Compound	Method	Shortest distance across the interface [angstrom]	Interface dipole [eV]
P-421c Pd4S(100) on R-3 CaPtF6(01-12)	r²SCAN+rVV10	2.24	-0.72